First-principles data

When tetragonal HfTiAs (P4/nmm, #129) is calculated with r2SCAN, the average volume per atom is 17 Å³/atom. We ran BEEF-vdW on orthorhombic Pt5Au (Cmmm, #65) and found that its average volume per atom is 16 Å³/atom. When tetragonal Mg4Cu4As3P (I4mm, #107) is calculated with HISS, the average volume per atom is 16 Å³/atom. When orthorhombic IrRh5Co4 (Cmmm, #65) is calculated with PBEsol (remark: not the ground state), the average volume per atom is 12 Å³/atom.